Simulation summary

Crystal, Symmetry, Method, Remark, Result
tetragonal BaPd2PbAs, #139, r2SCAN, -, conventional cell volume 467.0 Å³; number of atoms in the cell 20
monoclinic aluminium iodide, #14, PBEsol, -, unit-cell volume (Z = 4) 668.2 Å³
monoclinic sodium carbonate, #9, PBE0, -, unit cell volume (Z = 4) 277.9 Å³
HgGa2S2Se2, C2, PBEsol, -, cell volume V (14 atoms) 332.2 Å³
triclinic Cu2VO5, #2, HSE06, -, cell volume (Z = 2) 199.0 Å³
hexagonal Lu4C2SSe, #187, PET-OMAD-S (machine-learned potential), -, cell volume V 139.3 Å³; number of atoms in the cell 8
tetragonal Ga4PN2Sb, #82, PBEsol, -, unit cell volume (Z = 2) 266.6 Å³
orthorhombic ZrV2O6, #61, r2SCAN+U, -, cell volume 943.9 Å³; number of formula units Z 8
MnPt2PdCo2, P4mm, SevenNet-l3i5 (machine-learned potential), -, unit cell volume (Z = 1) 79.33 Å³
cubic MoZn3, #221, r2SCAN, -, cell volume (Z = 1) 56.08 Å³
Pb5CdSe6, C2/m, HSE06, -, unit-cell volume 679.8 Å³; number of atoms in the cell 24
Ni2AlAs, Pmn21, r2SCAN, -, unit cell volume (Z = 2) 105.3 Å³
triclinic Cs7CaHg4Ge4Te16, #1, HSEsol, -, unit cell volume 1173 Å³; number of formula units Z 1; volume per atom 36.65 Å³
orthorhombic scandium(III) sulfide, #70, r2SCAN, -, unit-cell volume 1708 Å³; number of atoms in the cell 80
hexagonal indium monotelluride, #194, r2SCAN+rVV10, -, unit cell volume (8 atoms) 287.5 Å³
hexagonal Ca3ZnO4, #187, LDA, -, conventional cell volume 115.5 Å³; number of formula units Z 1
rhombohedral NaSbTe2, #166, r2SCAN+rVV10, -, unit cell volume (hexagonal axes) 372.0 Å³; number of formula units Z 3; volume per atom 31.00 Å³
orthorhombic dinickel silicide, #69, PET-OMat-S (machine-learned potential), -, cell volume V (Z = 4) 131.3 Å³; volume per atom 10.94 Å³
trigonal Zn2SCl2, #164, rVV10, -, conventional cell volume 99.01 Å³; number of atoms in the cell 5
orthorhombic AgAlSeS, #24, r2SCAN+rVV10, -, unit-cell volume (16 atoms) 360.2 Å³
tetragonal Pd5AgSe, #123, r2SCAN+rVV10, -, volume of the unit cell (Z = 1) 111.7 Å³
rhombohedral Na2Mg3I8, #166, r2SCAN+rVV10, -, "unit cell volume (hexagonal axes, Z = 3) 1388 Å³"
trigonal Al6As5P, #157, PET-MAD-S 1.6 (machine-learned potential), -, unit cell volume (Z = 1) 270.5 Å³
tetragonal Na2Ra, #139, r2SCAN, -, unit-cell volume (Z = 2) 302.0 Å³
cubic Laves phase NaAu2, -, r2SCAN, -, conventional cell volume 483.9 Å³; number of atoms in the cell 24
orthorhombic V3W2O12, #60, r2SCAN+U, -, unit cell volume (Z = 4) 1085 Å³
1T-PdS2, P-3m1, r2SCAN, -, unit cell volume 59.37 Å³; number of atoms in the cell 3
Mn3B, Cmcm, r2SCAN, -, unit cell volume (Z = 4) 172.2 Å³
inverse Heusler Fe2CoSi, #216, r2SCAN, -, cell volume 172.5 Å³; number of atoms in the cell 16
hexagonal ordered WBr1.5Cl1.5, #189, r2SCAN+U+rVV10, -, cell volume V (8 atoms) 223.2 Å³
rhombohedral Cs2Na2HgP2, #166, PBEsol, -, "unit-cell volume (hexagonal axes, Z = 3) 729.2 Å³"
orthorhombic Cs2AuCl, #63, BEEF-vdW, doubtful: it relaxed to a cell whose proportions differ from the given one's by over 8%, unit-cell volume (Z = 4) 755.7 Å³; volume per atom 47.23 Å³